Computed values

1. LaCu2Sn2 (P4/nmm, #129), (112) face: r2SCAN r2SCAN energy change on adsorption of CO2 without dissociation -1.09 eV